{"compound": "CaSn(CO3)2", "space_group": "R-3, no. 148", "method": "r2SCAN", "incompressibility [GPa]": 77}
{"compound": "LuTaS4", "space_group": "C2/c, no. 15", "system": "+1% uniaxial deformation along [001]", "method": "r2SCAN", "lowest optical phonon frequency at Γ (imaginary shown as negative) [cm^-1]": 69.93}
{"compound": "Sr2PbNiO5", "space_group": "Cmc2_1, no. 36", "method": "r2SCAN+U", "occupation n_2p per O atom": 5.1, "VBM-referenced center of mass of the occupied O 2p partial DOS [eV]": -2.35}
{"compound": "YbPdIn2", "space_group": "Cmcm, no. 63", "system": "silicon dissolved at low concentration", "method": "r2SCAN", "remark": "it replaces In; with a chemical potential of -0.42 eV for the replaced atom", "enthalpy of solution from the pure element [eV]": 0.04}
{"compound": "Li5MnCl8", "space_group": "Cmmm, no. 65", "method": "r2SCAN+U", "occupation n_3d per Mn atom": 5.1, "VBM-referenced center of mass of the occupied Mn 3d partial DOS [eV]": -3.72, "occupation n_3p per Cl atom": 5.6, "VBM-referenced center of mass of the occupied Cl 3p partial DOS [eV]": -1.93}
{"compound": "Na5AuSe12", "space_group": "P2_1, no. 4", "method": "r2SCAN+rVV10", "electron DOS effective mass [m_e]": 2.9, "effective density of states in the conduction band at 300 K [cm^-3]": 1.2e+20, "gap to the next-higher conduction band [eV]": 0.00, "mh [m_e]": 2.1, "valence-band density-of-states effective mass [m_e]": 2.9, "valence band effective density of states Nv at 300 K [cm^-3]": 1.2e+20}
{"compound": "KAg5S3", "space_group": "P-62c", "system": "Ag vacancy, site 6g at 0.47 0 0", "method": "HSE06", "remark": "further charges may be stable", "(1+/1−) transition level above the valence band [eV]": 0.18, "(1+/1−) transition level below the conduction band [eV]": 1.02}
{"compound": "Sc2AuSi", "space_group": "Amm2, no. 38", "method": "r2SCAN", "N(EF) including spin-orbit coupling [per eV per atom]": 0.32}
{"compound": "CaAg5", "space_group": "F-43m, no. 216", "method": "r2SCAN", "450 nm reflectance [%]": 66, "550 nm reflectance [%]": 74, "633 nm reflectance [%]": 78, "650 nm reflectance [%]": 79}
{"compound": "Ag2MnGaSe4", "space_group": "C2, no. 5", "method": "r2SCAN", "magnetic moment per atom [μ_B/atom]": 0.50}
{"compound": "strontium azide", "space_group": "Fddd, no. 70", "method": "an independent-particle absorption spectrum (r2SCAN, shifted to HSE06's gap)", "calculated absorption onset relative to the band gap [eV]": 0.38, "refractive-index anisotropy at 589 nm": 0.661, "589 nm refractive index": 1.89}
{"compound": "MnNiAs", "space_group": "P-62m, no. 189", "method": "r2SCAN+DMFT at 600 K with a fixed double counting", "relative change in ρ at one-tenth of the assumed scattering rate [%]": 1, "thermoelectric power factor S²σ of the paramagnetic phase at 600 K from DMFT [μW/(cm K²)]": 0.0, "electronic thermal conductivity κe in the paramagnetic state at 600 K from DMFT [W/(m·K)]": 7.0}
{"compound": "Cu3O2(SO4)", "space_group": "P2_1, no. 4", "method": "r2SCAN+U", "largest magnetic moment from the spin density integrated over an atomic sphere [μ_B]": 0.64, "ΔE (lowest non-altermagnetic order minus lowest altermagnetic order) [meV per magnetic atom]": -1.2}
{"compound": "Pd2Ag3", "space_group": "P2_1/m, no. 11", "method": "r2SCAN", "formation energy from the elements [eV atom⁻¹]": 0.00}
{"compound": "LaMn2Ge2", "space_group": "I4/mmm, no. 139", "method": "r2SCAN", "shear elastic modulus [GPa]": 56, "elastic modulus [GPa]": 136}
{"compound": "Pd2CuIn", "space_group": "P4/mmm, no. 123", "system": "point defect V(Cu)×, 32-atom supercell, elemental reference states", "method": "AM05", "remark": "doubtful: it includes the strain energy of another functional's geometry", "formation energy E_f [eV]": 1.14}
{"compound": "Sc4V2Sn3C3", "space_group": "C2/c, no. 15", "method": "r2SCAN", "calculated SOC-corrected band gap [eV]": 0.00}
{"compound": "BaTaP2", "space_group": "R-3m", "method": "PBEsol", "elastic Debye temperature θD [K]": 319.1}
{"compound": "graphite–1L Bi2Te3 interface", "method": "r2SCAN+rVV10", "unrelaxed work of separation W_sep [J/m2]": 0.269, "WF of the contact [eV]": 4.312, "sheet-induced vacuum level shift [eV]": 0.256}
{"compound": "(111) Heusler LiRhGa2 surface", "system": "terminated by half a plane of Li, with Ga beneath", "method": "r2SCAN", "workfunction [eV]": 3.56}
{"compound": "NaAg5Br6", "space_group": "C2/m", "method": "r2SCAN+rVV10", "electron DOS effective mass [m_e]": 0.24, "effective density of states in the conduction band at 300 K [cm^-3]": 2.9e+18, "gap to the next-higher conduction band [eV]": 2.49, "mh [m_e]": 1.1, "valence-band density-of-states effective mass [m_e]": 2.8, "valence band effective density of states Nv at 300 K [cm^-3]": 1.2e+20}
{"compound": "Na6MnS4", "space_group": "P6_3mc, no. 186", "system": "evaluated at temperature T = 300 K", "method": "r2SCAN", "3rd-order/2nd-order force ratio in percent for thermal displacements with classical statistics": 25, "percent of heat-carrying phonon scattering due to four-phonon processes": 13, "tunnelling contribution as a percentage of thermal conductivity": 27}
{"compound": "Na2Mn2O3", "space_group": "P4_32_12, no. 96", "method": "r2SCAN+U and HSE06", "elastic stiffness C11 [GPa]": 117, "elastic stiffness C12 [GPa]": 52.0, "elastic stiffness C13 [GPa]": 56.9, "elastic stiffness C33 [GPa]": 96.9, "elastic stiffness C44 [GPa]": 32.5, "elastic stiffness C66 [GPa]": 15.8}
{"compound": "Ga2Al3As5", "space_group": "Cm", "method": "r2SCAN", "formation energy from the elements [eV atom⁻¹]": -0.56}
{"compound": "ZrFeAl4", "space_group": "P4/mmm, no. 123", "method": "r2SCAN", "remark": "the magnetic order is undecided", "magnetic moment per atom [μ_B/atom]": 0.42}
{"compound": "ScNiPdSn", "space_group": "F-43m, no. 216", "method": "r2SCAN", "elastic stiffness C11 [GPa]": 169, "elastic stiffness C12 [GPa]": 123, "elastic stiffness C44 [GPa]": 63.8}
{"compound": "MgAl6O10", "space_group": "Cm, no. 8", "method": "r2SCAN shifted to the HSE06 gap", "n(0)": 1.68, "optical dielectric constant": 2.82, "589 nm refractive index": 1.69, "long-wavelength birefringence": 0.004, "refractive-index anisotropy at 589 nm": 0.004, "Abbe number": 80, "expt.": "MgAl6O10 (spinel, Fd-3m): refractive index = 1.7266 (at 589 nm, synthetic)"}
{"compound": "Hf2MoCu", "space_group": "Fm-3m, no. 225", "method": "r2SCAN", "elastic stiffness C11 [GPa]": 226, "elastic stiffness C12 [GPa]": 120, "elastic stiffness C44 [GPa]": 74.1}
{"compound": "non-crystalline strontium silicon tantalum oxynitride (Sr0.58Si0.37Ta0.05O0.815N0.42)", "method": "r2SCAN", "remark": "a learned potential made the glass", "formation energy E_f [eV atom⁻¹]": -2.462}
{"compound": "delafossite SmCuO2", "method": "r2SCAN", "electron effective mass m* [m_e]": 0.65}
{"compound": "Sc5Ni3", "space_group": "P4/mmm, no. 123", "method": "r2SCAN", "formation energy from the elements [eV atom⁻¹]": -0.35}
{"compound": "CuHg2AlTe4", "space_group": "Pmn21", "method": "r2SCAN + SOC", "remark": "The undoped crystal's own electrons and holes change the coefficient by 10 μV/K or more up to 10¹⁸ per cm³ at 600 K and up to 10¹⁹ at 900 K, and the second set's often at heavier doping and lower temperature too. Those values, of which some even have their sign reversed, hang on the gap, and on giving electrons and holes the same relaxation time. r2SCAN usually makes a gap too narrow. HSE06 gives these bands a gap of 0.80 eV", "a-axis electrical conductivity per relaxation time σ/τ of the undoped material at 900 K [×10¹⁸ per Ω m s]": 0.38, "intrinsic σ/τ along b at 600 K [×10¹⁸ per Ω m s]": 0.070, "intrinsic σ/τ along b at 900 K [×10¹⁸ per Ω m s]": 0.38}